First-principles data

Task: estimate the DFT (r2SCAN) result for La3RuAl3Sn2 (P-62m).
Answer: energy above hull 113 meV/atom, cohesive energy 4.63 eV/atom, states at Fermi level 0.44 per eV per atom, unenhanced Sommerfeld coefficient 9.27 mJ/(mol K²), density 6.21 g/cm³ and formation energy with spin-orbit coupling -0.700 eV/atom

Task: estimate the PET-OMAD-S (machine-learned potential) result for wolframite-type scandium niobate (ScNbO4).
Answer: lowest optical phonon at the zone centre (negative if imaginary) 133.4 cm⁻¹, mean linear thermal expansion coefficient at 300 K 4.161 10⁻⁶/K, mean Grüneisen parameter at 300 K 0.744, heat capacity at constant pressure at 300 K 114.12 J/(mol K) and entropy at 298.15 K 105.96 J/(mol K)

Task: estimate the PBEsol+DMFT result for CoTeI (Pmmn) (at 2 GPa).
Answer: electronic heat capacity coefficient γ 3.930 mJ/(mol K²)

Task: estimate the r2SCAN+U result for orthorhombic BiCoFeO₅ (Pbam).
Answer: energy above hull 29 meV/atom, states at Fermi level 0.17 per eV per atom, unenhanced Sommerfeld coefficient 3.12 mJ/(mol K²), density 7.52 g/cm³ and formation energy with spin-orbit coupling -1.273 eV/atom

Task: estimate the r2SCAN+rVV10 result for orthorhombic MnTe₅ (Cmmm).
Answer: energy above hull 56 meV/atom, cohesive energy 2.81 eV/atom, states at Fermi level 0.26 per eV per atom, unenhanced Sommerfeld coefficient 3.72 mJ/(mol K²), density 6.26 g/cm³ and formation energy with spin-orbit coupling -0.144 eV/atom

Q: What does PBEsol+DMFT give for rhombohedral HfN₅Ti₂V₂ (R3m)?
A: The electronic heat capacity coefficient γ is 31.17 mJ/(mol K²).

Q: What does r2SCAN+U give for monoclinic BiCa₃Mn₄O₁₂ (Pm)?
A: The energy above hull is 20 meV/atom, the states at Fermi level is 0.12 per eV per atom, the unenhanced Sommerfeld coefficient is 5.8 mJ/(mol K²), the density is 5.71 g/cm³ and the formation energy with spin-orbit coupling is -2.310 eV/atom.

Task: estimate the r2SCAN+rVV10 result for Ba4AgTe3 (Pmmm).
Answer: energy above hull 97 meV/atom, cohesive energy 4.00 eV/atom, states at Fermi level 0.70 per eV per atom, unenhanced Sommerfeld coefficient 13.28 mJ/(mol K²), density 5.09 g/cm³ and formation energy with spin-orbit coupling -1.544 eV/atom

Q: What does DFT (r2SCAN) give for orthorhombic In₉S₁₇Sn₄ (Pbam)?
A: The energy above hull is 40 meV/atom, the cohesive energy is 3.48 eV/atom, the states at Fermi level is 0.08 per eV per atom, the unenhanced Sommerfeld coefficient is 5.4 mJ/(mol K²), the density is 5.07 g/cm³ and the formation energy with spin-orbit coupling is -0.646 eV/atom.

Task: estimate the r2SCAN+rVV10 result for monoclinic C₅H₄CoNO₃P (P2₁/c).
Answer: vibrational entropy (50 K) 20 J/(mol K), vibrational entropy (100 K) 56 J/(mol K), vibrational entropy (200 K) 122 J/(mol K), vibrational entropy (298 K) 180 J/(mol K), vibrational entropy (600 K) 328 J/(mol K) and vibrational entropy (1000 K) 476 J/(mol K)

Task: estimate the DFT (r2SCAN) result for monoclinic TaZr₂ (C2/m).
Answer: energy above hull 106 meV/atom, cohesive energy 6.34 eV/atom, states at Fermi level 0.88 per eV per atom, unenhanced Sommerfeld coefficient 6.24 mJ/(mol K²), density 9.32 g/cm³ and formation energy with spin-orbit coupling 0.103 eV/atom

Task: estimate the PBEsol+DMFT result for orthorhombic GaTi₃Zn₂ (Cmmm).
Answer: electronic heat capacity coefficient γ 18.894 mJ/(mol K²)

In experiments on Co (P63/mmc), the Sommerfeld coefficient is 4.73 mJ/(mol K²) (low-temperature specific heat).
Task: estimate the PBEsol+DMFT result for hcp Co (P63/mmc).
Answer: electronic heat capacity coefficient γ 12.68 mJ/(mol K²)

Task: estimate the PBEsol+DMFT result for the (100) surface of FeCoSn4 (I422) (12.6 Å film).
Answer: electronic heat capacity coefficient γ 37.098 mJ/(mol K²)

Q: What does PBEsol+DMFT give for rhombohedral CoCu₂GaSc₄ (R3̄m) (+1.2% equibiaxial strain in (101̄0))?
A: The electronic heat capacity coefficient γ is 11.224 mJ/(mol K²).

Task: estimate the r2SCAN, quasi-harmonic to first order, at constant pressure, with the electrons' part, if any result for Lu5Zr3Co16 (P-4m2).
Answer: heat capacity at constant pressure at 300 K by r2SCAN 588 J/(mol K)

Q: What does PBEsol+DMFT give for TaNi5 (P2/m)?
A: The electronic heat capacity coefficient γ is 13.566 mJ/(mol K²).

Q: What does r2SCAN+rVV10 give for orthorhombic AmCsCuS₃ (Cmcm)?
A: The energy above hull is 0.0 meV/atom, the cohesive energy is 4.20 eV/atom, the states at Fermi level is 0.41 per eV per atom, the unenhanced Sommerfeld coefficient is 5.76 mJ/(mol K²), the density is 5.72 g/cm³ and the formation energy with spin-orbit coupling is -1.440 eV/atom.

Q: What does DFT (r2SCAN) give for tetragonal Co₃Fe₄Rh (P4/mmm)?
A: The energy above hull is 20 meV/atom, the cohesive energy is 4.99 eV/atom, the states at Fermi level is 0.47 per eV per atom, the unenhanced Sommerfeld coefficient is 8.80 mJ/(mol K²) and the density is 8.72 g/cm³.

Task: estimate the DFT (r2SCAN) result for monoclinic DyNbO₆Sr₂ (P2₁/c).
Answer: vibrational entropy (50 K) 19 J/(mol K), vibrational entropy (100 K) 68 J/(mol K), vibrational entropy (200 K) 163 J/(mol K), vibrational entropy (298 K) 239 J/(mol K), vibrational entropy (600 K) 395 J/(mol K) and vibrational entropy (1000 K) 518 J/(mol K)

Task: estimate the r2SCAN+rVV10 result for orthorhombic As₆Sn₂Sr₅ (Pbam).
Answer: vibrational entropy (50 K) 69 J/(mol K), vibrational entropy (100 K) 203 J/(mol K), vibrational entropy (200 K) 395 J/(mol K), vibrational entropy (298 K) 519 J/(mol K), vibrational entropy (600 K) 741 J/(mol K) and vibrational entropy (1000 K) 906 J/(mol K)

Q: What does DFT (r2SCAN) give for Pd4S3O (I-42m)?
A: The mean linear thermal expansion coefficient at 300 K is 4.782 10⁻⁶/K, the mean Grüneisen parameter at 300 K is 0.756, the heat capacity at constant pressure at 300 K is 173.52 J/(mol K) and the entropy at 298.15 K is 212.24 J/(mol K).

Task: estimate the DFT (r2SCAN) result for cubic IrSiTa (F4̄3m).
Answer: isochoric heat capacity (50 K) 14.1 J/(mol K), isochoric heat capacity (100 K) 38.7 J/(mol K), isochoric heat capacity (200 K) 61.2 J/(mol K), isochoric heat capacity (298 K) 68.1 J/(mol K), isochoric heat capacity (600 K) 72.9 J/(mol K) and isochoric heat capacity (1000 K) 74.1 J/(mol K)

Task: estimate the DFT (r2SCAN) result for trigonal Ge₂La₆S₁₄Sc (P3).
Answer: energy above hull 21 meV/atom, cohesive energy 5.32 eV/atom, states at Fermi level 0.19 per eV per atom, unenhanced Sommerfeld coefficient 10.3 mJ/(mol K²) and density 4.43 g/cm³

Q: What does PBEsol+DMFT give for the (100) surface of tetragonal F₂RuY₂ (I4/mmm) (slab thickness = 5.2 Å)?
A: The electronic heat capacity coefficient γ is 5.820 mJ/(mol K²).

Task: estimate the DFT (r2SCAN) result for orthorhombic NbOs₂Ta₃ (Cmmm).
Answer: energy above hull 31 meV/atom, cohesive energy 8.14 eV/atom, states at Fermi level 0.29 per eV per atom, unenhanced Sommerfeld coefficient 4.14 mJ/(mol K²), density 17.1 g/cm³ and formation energy with spin-orbit coupling -0.398 eV/atom

Q: What does DFT (r2SCAN) give for hexagonal F₆K₂Th (P6̄2m)?
A: The isochoric heat capacity (50 K) is 47.7 J/(mol K), the isochoric heat capacity (100 K) is 114.3 J/(mol K), the isochoric heat capacity (200 K) is 180.0 J/(mol K), the isochoric heat capacity (298 K) is 201.6 J/(mol K), the isochoric heat capacity (600 K) is 218.7 J/(mol K) and the isochoric heat capacity (1000 K) is 222.3 J/(mol K).

Task: estimate the PBEsol+DMFT result for a (10-10) film of Ta2Fe3Co (about 12 Å thick (on the ordered crystal's own axes), with Mo for the outermost Fe).
Answer: electronic heat capacity coefficient γ 47.838 mJ/(mol K²)

Task: estimate the DFT (r2SCAN) result for orthorhombic CoRh₅W₂ (Amm2).
Answer: energy above hull 23 meV/atom, cohesive energy 6.20 eV/atom, states at Fermi level 0.48 per eV per atom, unenhanced Sommerfeld coefficient 9.04 mJ/(mol K²), density 14.22 g/cm³ and formation energy with spin-orbit coupling -0.209 eV/atom

Task: estimate the DFT (r2SCAN) result for Zr2Rh3Si (R-3m).
Answer: energy above hull 80 meV/atom, cohesive energy 6.33 eV/atom, states at Fermi level 0.52 per eV per atom, unenhanced Sommerfeld coefficient 7.38 mJ/(mol K²) and density 9.05 g/cm³

Task: estimate the DFT (r2SCAN) result for TiPd2Zn2In (P-3m1).
Answer: energy above hull 79 meV/atom, cohesive energy 3.47 eV/atom, states at Fermi level 0.68 per eV per atom, unenhanced Sommerfeld coefficient 9.66 mJ/(mol K²) and density 8.84 g/cm³

Experimentally, VB2 (P6/mmm) has a Sommerfeld coefficient of 4.83 mJ/(mol K²).
Q: What does PBEsol+DMFT give for AlB2-type vanadium diboride (VB2)?
A: The electronic heat capacity coefficient γ is 3.378 mJ/(mol K²).